Calculated properties

ScGaB2N4 [P-42m] was studied in PBE, where its conventional cell volume (8 atoms) equals 73.64 Å³ and its volume per atom equals 9.204 Å³.

AuCuPd4 [P4/mmm] was studied in PBEsol, where its volume of the conventional unit cell equals 86.55 Å³, its number of formula units Z equals 1 and its volume per atom equals 14.43 Å³.

B2CaS4 [Cccm] was studied in r2SCAN+rVV10, where its volume of the unit cell (28 atoms) equals 495.5 Å³.

Within PBEsol, CoZr2 [I4/mcm] is found to have a conventional cell volume (Z = 4) of 211.9 Å³ and a volume per atom of 17.66 Å³.

Au3B2Ba [P6/mmm] was studied in PBEsol, where its conventional cell volume (6 atoms) equals 97.79 Å³.

Tl2PbS2 [P-3m1] was studied in r2SCAN, where its volume of the unit cell equals 149.0 Å³ and its number of formula units Z equals 1.

Within HSE06, CdCs2O4Ti [I-4] is found to have a volume of the conventional unit cell (16 atoms) of 330.2 Å³.

vacancy-ordered double perovskite Cl6Cs2W [Fm-3m] was studied in PBE, where its volume of the conventional unit cell (Z = 4) equals 1194 Å³.

AsCuLaMgP [Cm] was studied in PBEsol, where its conventional cell volume (Z = 6) equals 627.3 Å³.

Within r2SCAN, Cl4Cu2FK [P21/c] is found to have a unit cell volume of 722.9 Å³ and a number of formula units Z of 4.

Within PET-OMat-S (machine-learned potential), Al5Cu4Pt [P4/mmm] is found to have a volume of the unit cell (10 atoms) of 136.4 Å³ and a volume per atom of 13.64 Å³.

RbNaBa5Sc4Sn4 [I4mm] was studied in r2SCAN+rVV10, where its unit cell volume (30 atoms) equals 1177 Å³.

Within r2SCAN+rVV10, I2SnSr3 [Fddd] is found to have a unit cell volume of 3865 Å³ and a number of atoms in the cell of 96.

Within PBEsol, MoP2Ti [P-3m1] is found to have a cell volume of 57.34 Å³ and a number of formula units Z of 1.

LaCuGa [C2/m] was studied in PBEsol, where its volume of the unit cell (Z = 4) equals 245.9 Å³ and its volume per atom equals 20.49 Å³.

Within r2SCAN, O8SnZr3 [Cm] is found to have a conventional cell volume of 352.1 Å³, a number of atoms in the cell of 24 and a volume per atom of 14.67 Å³.

Within PBEsol, Al4NbRu5 [P4/mmm] is found to have a unit cell volume of 137.1 Å³ and a number of formula units Z of 1.

Within r2SCAN+rVV10, C8H7NO3 [Pc] is found to have a cell volume V (38 atoms) of 340.5 Å³.

Within r2SCAN, C2Nb4SbSn [P-6m2] is found to have a cell volume of 127.4 Å³, a number of formula units Z of 1 and a volume per atom of 15.93 Å³.

CoHf2P [P21/m] was studied in MACE-MPA-0 (machine-learned potential), where its volume of the conventional unit cell equals 128.3 Å³ and its number of formula units Z equals 2.

Within r2SCAN, As2Ce2Li2O [I4/mmm] is found to have a volume of the conventional unit cell (Z = 2) of 278.2 Å³.

Within PET-OMAD-S+D3(BJ) (machine-learned potential), CdMg2O4Zn [I-42m] is found to have a unit cell volume (16 atoms) of 201.4 Å³.

AlCu3Mn2 [P4mm] was studied in PET-OMat-S (machine-learned potential), where its unit cell volume equals 76.95 Å³ and its number of atoms in the cell equals 6.

Within MACE-MPA-0 (machine-learned potential), CuMnS2 [R-3m] is found to have a cell volume (hexagonal axes) of 200.1 Å³ and a number of atoms in the cell of 12.

B2N3Sb [Cmc21] was studied in SevenNet-l3i5 (machine-learned potential), where its volume of the conventional unit cell equals 237.6 Å³ and its number of atoms in the cell equals 24.

Ta2SnS2Se4 [P3m1] was studied in LDA, where its unit cell volume equals 194.9 Å³ and its number of formula units Z equals 1.

C6Si5Sn [P3m1] was studied in GFN1-xTB (tight binding), where its volume of the unit cell (12 atoms) equals 139.1 Å³.

ThPu2O6 [P-3m1] was studied in r2SCAN, where its conventional cell volume equals 123.0 Å³, its number of formula units Z equals 1 and its volume per atom equals 13.67 Å³.

Ge8SSe3Te4 [R-3m] was studied in r2SCAN, where its unit cell volume (hexagonal axes) equals 1159 Å³ and its number of formula units Z equals 3.

Within HSE06, Ag2Hg3CdGa2S8 [P1] is found to have a unit cell volume of 381.0 Å³ and a number of formula units Z of 1.

Within PBEsol, Ge4MoSi4W3 [I4mm] is found to have a volume of the conventional unit cell of 338.6 Å³ and a number of atoms in the cell of 24.

CdNZr2 [P63/mmc] was studied in PBEsol, where its volume of the conventional unit cell (8 atoms) equals 136.6 Å³.